Calculated properties

When LaBrClI [Pm] (+1.12% [100]/[010] shear strain) is calculated with DFT-HSE06, the lowest optical phonon at the zone centre (negative if imaginary) is 58.22 cm⁻¹.

When Ta4Ge3Sn [R3m] is calculated with DFT-PBEsol, the lowest optical phonon at the zone centre (negative if imaginary) is 13.41 cm⁻¹.